compound	space group	theory	remark	E_f [eV atom⁻¹]
cubic MoRuSi	F4̄3m, #216	r2SCAN+rVV10	-	-0.26
orthorhombic Ba₃GaN₃	Pnma, #62	HSEsol	-	-0.57
tetragonal Ba₅BiPd₂	I4/mcm, #140	r2SCAN	-	-0.67
rhombohedral CGeSi₈	R3m, #160	LDA	doubtful: it includes the strain energy of another functional's geometry	0.21
orthorhombic P₂SSi	Pmmn, #59	rev-vdW-DF2	-	-0.23
monoclinic Ga₄SSe₃Te₂	Cm, #8	PBEsol	-	-0.49
monoclinic NbSi₄Zr₃	Pm, #6	PBEsol	-	-0.92
benitoite-type BaO₉Si₃Ti	-	HSEsol	-	-3.16